{"formula": "HfTiPd", "sg": "I4mm, no. 107", "xc": "DFT-r2SCAN", "interband ε2 (0.5 eV)": 30, "interband ε2 (0.75 eV)": 37, "interband ε2 (1 eV)": 34, "interband ε2 (1.25 eV)": 31, "interband ε2 (1.5 eV)": 37, "interband ε2 (2 eV)": 23}
{"formula": "Ag2CdHfSe2Te2", "sg": "Fmm2", "xc": "PET-OMAD-S (machine-learned potential)", "shear modulus (Hill average) [GPa]": 7.26, "Young's modulus (Hill average) [GPa]": 20.73, "Poisson's ratio (Hill average)": 0.428, "longitudinal speed of sound in a polycrystal [km/s]": 2.991, "transverse speed of sound in a polycrystal [km/s]": 1.060, "elastic Debye temperature [K]": 116.0}
{"formula": "MgCd4S5", "sg": "I-4", "case": "N on S's site, site 8g at 0.1 0.81 0.76", "xc": "DFT-HSE06", "remark": "further charges may be stable", "transition level above valence band (+2/+1) [eV]": 0.47, "transition level below conduction band (+2/+1) [eV]": 2.12, "transition level above valence band (+1/-1) [eV]": 0.75, "transition level below conduction band (+1/-1) [eV]": 1.83}
{"formula": "Ta2Cr3Ga", "sg": "R-3m, no. 166", "xc": "DFT-r2SCAN", "electrons per atom (filled shells, Ta 5d)": 4.0, "band centre from the Fermi level (filled shells, Ta 5d) [eV]": -2.05, "electrons per atom (filled shells, Cr 3d)": 5.2, "band centre from the Fermi level (filled shells, Cr 3d) [eV]": -1.83, "electrons per atom (filled shells, Ga 4s)": 1.0, "band centre from the Fermi level (filled shells, Ga 4s) [eV]": -7.76}